First-principles data

magnesium orthotitanate (Mg2TiO4) (space group No. 55)
functional: r²SCAN-L
unit-cell volume: 142.7 Å³
number of atoms in the cell: 14